r2SCAN run on Ag3GeO4 (P-43n) finished: minimum frequency of the Γ-point optical and cell-doubling zone-boundary phonons (r2SCAN) = -18 1/cm